Calculated properties

DFT (r2SCAN) predicts that Mg2YZn3 in P4/mmm has a Drude plasma energy (mean over directions) of 5.354 eV, a Drude plasma energy (in the basal plane) of 5.608 eV, a Drude plasma energy (along c) of 4.808 eV, a resistivity times mean free path, ρλ (mean over directions) of 13.16 10⁻¹⁶ Ω m², a resistivity times mean free path, ρλ (in the basal plane) of 12.22 10⁻¹⁶ Ω m² and a resistivity times mean free path, ρλ (along c) of 15.56 10⁻¹⁶ Ω m².